C12H23NO6 in No. 1 was studied in r²SCAN+rVV10, where its C45 equals -1.2 GPa, its C46 equals -1.4 GPa and its C56 equals 1.2 GPa. MgGeAs2 (magnesium germanium diarsenide) in No. 122 (at p = 0.5 GPa) was studied in AK13, where its conduction-band effective mass equals 0.22 m₀. Mg4TaNb3N8 in No. 166 was studied in r2SCAN (remark: metallic, and in good metals electrons carry most of the heat), where its Pugh's ductility index (B/G) equals 1.45, its longitudinal sound velocity equals 8.11 km/s, its shear-wave speed c_s equals 4.86 km/s, its Debye sound velocity v_D equals 5.38 km/s, its Debye temperature θ_D equals 733 K and its minimum phonon thermal conductivity equals 2.1 W/(m K). CuReCl6 in No. 12 was studied in HSE06, where its calculated lowest direct bandgap equals 1.50 eV. Within r2SCAN, Sc2Zn3Al3 in No. 38 is found to have an unscreened Drude plasma energy of 4.52 eV, a minimum principal-axis bare plasma energy ħω_p,min of 4.19 eV, a lowest plasmon energy of 14.57 eV, a localized surface plasmon resonance quality factor −ε_1/ε_2 at 633 nm of 0.19, a fraction of incident sunlight absorbed by an opaque specimen of 37 % and a visible light transmittance of a 10 nm film of 21 %. Hf4Pt3Au in No. 6 was studied in r2SCAN, where its E_f equals -1.1 eV per atom. a film of Ta3Cu on HfSiO4 was studied in r2SCAN (remark: a learned potential made the glass), where its vacuum work function of the electrode cleaved from the insulator equals 3.947 eV and its unrelaxed interfacial separation energy per unit area equals 1.800 J/m2. Within r2SCAN, MgZr2Ga2 in No. 127 is found to have an abs(C_Q) for Zr of 29.7 MHz, a highest Zr NQR frequency of 8.46 MHz, a Ga-site V_zz of -1.77 ×10²¹ V/m², a quadrupole asymmetry parameter for gallium of 0.42, an abs(C_Q) for Ga of 7.31 MHz and a highest Ga NQR frequency of 3.76 MHz. Ca3Pm2UAs6 in No. 12 was studied in r²SCAN+rVV10 shifted to the HSE06 gap, where its n (λ = 589 nm, E nearly ⊥ ab) equals 3.38, its index of refraction at 589 nm along a principal axis tilted 3° from a equals 4.92 and its refractive index n along [010] at λ = 589 nm equals 5.00. CoPt3Mn4 in No. 12 was studied in HSE06 (remark: not the ground state), where its magnetization M equals 2.5 μ_B/atom. Within r²SCAN+U, BaFe2Nb2(PO4)6 in No. 14 is found to have a calculated lowest direct bandgap of 2.88 eV. henmilite (Ca2Cu[B(OH)4]2(OH)4) in P-1 was studied in r²SCAN shifted to the HSE06 gap, where its direct optical absorption onset E_onset at 1 μm⁻¹ equals 4.41 eV, its calculated absorption edge offset above E_g equals 0.01 eV, its direct optical absorption onset E_onset at 10 μm⁻¹ equals 6.21 eV, its coefficient of direct absorption for 589 nm light equals 0.00 per μm and its photovoltaic efficiency limit of a 0.5 μm film from direct optical transitions equals 0.0 %.